Calculated properties

| crystal | space group | functional | result |
|---|---|---|---|
| LuNiBC | P4/nmm | r²SCAN | unit cell volume (8 atoms) 90.80 Å³; volume per atom 11.35 Å³ |
| Mg6Ga2N | Fm-3m | rev-vdW-DF2 | volume of the conventional unit cell 635.6 Å³; number of atoms in the cell 36 |